Simulation summary

Q: What does r2SCAN+rVV10 shifted to the HSE06 gap give for SrGeSe3 [P21/c, No. 14]?
A: The calculated onset above band gap is 0.30 eV and the efficiency of an ideal solar cell 0.5 μm thick by direct absorption is 23.2 %.

Task: estimate the r2SCAN+U shifted to the HSE06 gap result for Cs2Co3ScF12 [P-1, No. 2].
Answer: calculated onset above band gap 0.01 eV, onset of direct absorption at 10 per μm 2.81 eV, direct absorption at 589 nm 0.00 per μm and efficiency of an ideal solar cell 0.5 μm thick by direct absorption 16.7 %